In3Ga2Bi5 (R3m)
functional: DFT-r2SCAN
unit-cell volume (hexagonal axes, 30 atoms): 1079 Å³
volume per atom: 35.96 Å³

orthorhombic ThGa (Pnma)
functional: DFT-r2SCAN
unit-cell volume (16 atoms): 413.3 Å³